Computed values

Compound, Space group, Functional, Remark, Result, observed
"amorphous Ni-P-Ta-W (23 at.% P, 17 at.% Ta and 5 at.% W, balance Ni)", -, r2SCAN meta-GGA, a learned potential made the glass, S_vib at T = 300 K 3.63 k_B per atom; zero-point energy 38.3 meV atom⁻¹, -
AuIr3Ca2Ge4, #115, r2SCAN meta-GGA, -, convex hull distance ΔE_hull 109 meV atom⁻¹; cohesive energy 5.02 eV/atom; N(E_F) 0.54 per eV per atom; unrenormalized Sommerfeld coefficient γ_0 12.8 mJ/(mol K²); density 10.27 g cm⁻³; E_form (SOC) -0.569 eV/atom, -
Al6Au8Pd, #148, r2SCAN meta-GGA, -, convex hull distance ΔE_hull 49 meV atom⁻¹; cohesive energy 3.92 eV/atom; N(E_F) 0.30 per eV per atom; unrenormalized Sommerfeld coefficient γ_0 10.6 mJ/(mol K²); density 11.89 g cm⁻³; E_form (SOC) -0.404 eV/atom, -
Pd2Nb3Ta3, #12, r2SCAN meta-GGA, -, convex hull distance ΔE_hull 89 meV atom⁻¹; cohesive energy 6.54 eV/atom; N(E_F) 0.86 per eV per atom; unrenormalized Sommerfeld coefficient γ_0 16.24 mJ/(mol K²); density 12.44 g cm⁻³; E_form (SOC) -0.120 eV/atom, -
Ba2SrO3, Immm, r2SCAN meta-GGA, -, vibrational entropy S_vib at T = 50 K 22.8 J/(mol K); vibrational entropy S_vib at T = 100 K 69.6 J/(mol K); vibrational entropy S_vib at T = 200 K 147.0 J/(mol K); vibrational entropy S_vib at T = 298 K 200.4 J/(mol K); vibrational entropy S_vib at T = 600 K 301.2 J/(mol K); vibrational entropy S_vib at T = 1000 K 376.8 J/(mol K), -
In9Ir4Y11, #65, r2SCAN meta-GGA, -, convex hull distance ΔE_hull 0.0 meV atom⁻¹; cohesive energy 4.75 eV/atom; N(E_F) 0.51 per eV per atom; unrenormalized Sommerfeld coefficient γ_0 29.0 mJ/(mol K²); density 7.90 g cm⁻³; E_form (SOC) -0.768 eV/atom, -
GaPtBa2N, #11, r2SCAN+rVV10, -, convex hull distance ΔE_hull 22 meV atom⁻¹; cohesive energy 4.48 eV/atom; N(E_F) 0.24 per eV per atom; unrenormalized Sommerfeld coefficient γ_0 2.80 mJ/(mol K²); density 7.83 g cm⁻³; E_form (SOC) -0.782 eV/atom, -
Pt4YLa2Ge3, #115, r2SCAN meta-GGA, -, convex hull distance ΔE_hull 111 meV atom⁻¹; cohesive energy 5.70 eV/atom; N(E_F) 0.68 per eV per atom; unrenormalized Sommerfeld coefficient γ_0 16.1 mJ/(mol K²); density 10.84 g cm⁻³; E_form (SOC) -1.043 eV/atom, -
ZrSc3Ge2C2, #156, r2SCAN meta-GGA, -, convex hull distance ΔE_hull 62 meV atom⁻¹; cohesive energy 5.90 eV/atom; N(E_F) 0.21 per eV per atom; unrenormalized Sommerfeld coefficient γ_0 3.92 mJ/(mol K²); density 4.94 g cm⁻³, -
Rh3YSi2, #191, r2SCAN meta-GGA, -, convex hull distance ΔE_hull 48 meV atom⁻¹; cohesive energy 6.05 eV/atom; N(E_F) 0.25 per eV per atom; unrenormalized Sommerfeld coefficient γ_0 3.54 mJ/(mol K²); density 7.92 g cm⁻³, -
ScTiAl6, Fm-3m, DFT (PBEsol), -, direction-averaged CLTE at 300 K 12.12 ppm/K; thermodynamic Grüneisen parameter γ_th at 300 K 1.601; C_p at 300 K 181.68 J/(mol K); entropy at 298.15 K 184.24 J/(mol K), -
Re3As7, #229, r2SCAN meta-GGA, -, vibrational entropy S_vib at T = 50 K 21 J/(mol K); vibrational entropy S_vib at T = 100 K 91 J/(mol K); vibrational entropy S_vib at T = 200 K 220 J/(mol K); vibrational entropy S_vib at T = 298 K 310 J/(mol K); vibrational entropy S_vib at T = 600 K 478 J/(mol K); vibrational entropy S_vib at T = 1000 K 604 J/(mol K), "standard entropy 336.81 J/(mol K) (single crystal, 298.15 K)"
Cm3AsSe2, #71, r2SCAN+rVV10, -, convex hull distance ΔE_hull 0.0 meV atom⁻¹; cohesive energy 5.35 eV/atom; N(E_F) 0.47 per eV per atom; unrenormalized Sommerfeld coefficient γ_0 1.35 ×10⁻⁴ k_B/K per atom; density 10.7 g cm⁻³; total magnetic moment 0.00 μB per formula unit, -
NbHfSr2O6, #12, r2SCAN meta-GGA, -, convex hull distance ΔE_hull 43 meV atom⁻¹; cohesive energy 6.67 eV/atom; N(E_F) 0.27 per eV per atom; unrenormalized Sommerfeld coefficient γ_0 6.4 mJ/(mol K²); density 6.72 g cm⁻³; E_form (SOC) -3.330 eV/atom, -
MoHf3N, #221, PBEsol+DMFT, -, linear specific heat coefficient γ 6.450 mJ/(mol K²), -
tetragonal GeO2, -, r2SCAN meta-GGA, -, vibrational entropy S_vib at T = 50 K 0.9 J/(mol K); vibrational entropy S_vib at T = 100 K 6.0 J/(mol K); vibrational entropy S_vib at T = 200 K 22.8 J/(mol K); vibrational entropy S_vib at T = 298 K 40.2 J/(mol K); vibrational entropy S_vib at T = 600 K 81.9 J/(mol K); vibrational entropy S_vib at T = 1000 K 117.6 J/(mol K), "standard entropy 40 J/(mol K) (α, tetragonal)"
Ti6Bi2As, P-62m, r2SCAN meta-GGA, -, convex hull distance ΔE_hull 30 meV atom⁻¹; cohesive energy 4.40 eV/atom; N(E_F) 0.85 per eV per atom; unrenormalized Sommerfeld coefficient γ_0 18.09 mJ/(mol K²); density 7.71 g cm⁻³; E_form (SOC) -0.427 eV/atom, -
Zr5Sc3, #25, r2SCAN meta-GGA, -, convex hull distance ΔE_hull 21 meV atom⁻¹; cohesive energy 5.06 eV/atom; N(E_F) 0.80 per eV per atom; unrenormalized Sommerfeld coefficient γ_0 15.12 mJ/(mol K²); density 5.14 g cm⁻³, -
Ag3Pd2Sr2, #12, r2SCAN meta-GGA, -, convex hull distance ΔE_hull 60 meV atom⁻¹; cohesive energy 3.27 eV/atom; N(E_F) 0.35 per eV per atom; unrenormalized Sommerfeld coefficient γ_0 5.81 mJ/(mol K²); density 7.46 g cm⁻³, -
NiIrSi2, #26, PBEsol+DMFT, -, linear specific heat coefficient γ 3.160 mJ/(mol K²), -
NbSeS, #164, r2SCAN+rVV10, -, convex hull distance ΔE_hull 11 meV atom⁻¹; cohesive energy 5.30 eV/atom; N(E_F) 0.39 per eV per atom; unrenormalized Sommerfeld coefficient γ_0 2.73 mJ/(mol K²); density 5.38 g cm⁻³, -
TaGdO4, #13, r2SCAN meta-GGA, -, vibrational entropy S_vib at T = 50 K 8.4 J/(mol K); vibrational entropy S_vib at T = 100 K 31.8 J/(mol K); vibrational entropy S_vib at T = 200 K 81.0 J/(mol K); vibrational entropy S_vib at T = 298 K 122.4 J/(mol K); vibrational entropy S_vib at T = 600 K 212.4 J/(mol K); vibrational entropy S_vib at T = 1000 K 285.0 J/(mol K), -
In4Mo2Sc, #139, PBEsol+DMFT, -, linear specific heat coefficient γ 12.005 mJ/(mol K²), -
Co2Zr8N, #12, r2SCAN meta-GGA, -, convex hull distance ΔE_hull 30 meV atom⁻¹; cohesive energy 5.90 eV/atom; N(E_F) 0.99 per eV per atom; unrenormalized Sommerfeld coefficient γ_0 25.6 mJ/(mol K²); density 6.89 g cm⁻³, -